We ran HSE06 on the (110) surface of RhPt in P4/nmm (7.7 Å film) and found that its work function is 5.4 eV. When HK$_{3}$OS$_{4}$W in Pmn2$_{1}$ is calculated with r2SCAN + spin-orbit coupling, the valence spin splitting is 0.00 meV, the conduction spin splitting is 7 meV and the conduction spin splitting coefficient α is 0.06 eV Å. When PdPtZn$_{3}$Sn$_{2}$ intermetallic in P6$_{3}$/mmc is calculated with r²SCAN, the mean Bader basin volume (Pd) is 20.6 Å³, the mean Bader basin volume (Pt) is 21.8 Å³, the mean Bader basin volume (Zn) is 13.7 Å³ and the mean Bader basin volume (Sn) is 21.8 Å³. We ran r2SCAN+rVV10 on P63/mmc Sr(10-10) on Fm-3m SrF2(111) (remark: this method failed a lab check: work of separation) and found that its work of separation is 0.505 J/m².